Simulation summary

Crystal  Space group  Method  Conduction spin splitting [meV]
MoW2Te6  No. 187  r²SCAN + SOC  73